Calculated properties

Crystal  Space group  Method  Formation energy from the elements [eV per atom]
orthorhombic BaBe$_{2}$(BO$_{3}$)$_{2}$  Fddd  r2SCAN meta-GGA  -2.95
tetragonal Y$_{3}$Si$_{2}$  P4/mbm  r²SCAN+rVV10  -0.80